With hybrid DFT (HSE06), we obtain for orthorhombic zinc monoantimonide a volume of the conventional unit cell (Z = 8) of 395.0 Å³.
Calculations on BaSrMnZn2As2O2 in I4mm with DFT (r2SCAN) yield a volume of the conventional unit cell (Z = 2) of 334.1 Å³ and a volume per atom of 18.56 Å³.
Calculations on CsFeO2 (cesium iron oxide) in I-42d with r²SCAN+U yield a volume of the conventional unit cell (Z = 4) of 296.6 Å³.
Calculations on YIn2AlN4 (yttrium indium aluminum nitride) in Pm with DFT (PBEsol) yield a volume of the conventional unit cell of 116.2 Å³ and a number of atoms in the cell of 8.
With DFT (PBE), we obtain for PdRuSi2 in P21/m a volume of the conventional unit cell of 114.1 Å³, a number of formula units Z of 2 and a volume per atom of 14.26 Å³.
With DFT (LDA), we obtain for magnesium tetrahydroaluminate in P-3m1 a volume of the conventional unit cell (11 atoms) of 127.1 Å³.
With r²SCANh, we obtain for B13C3N12 in P-3m1 a volume of the conventional unit cell (56 atoms) of 527.5 Å³ and a volume per atom of 9.420 Å³.
Calculations on Tl3MnSb2Te6 in C2/m with r²SCAN+rVV10 yield a volume of the conventional unit cell (24 atoms) of 753.6 Å³.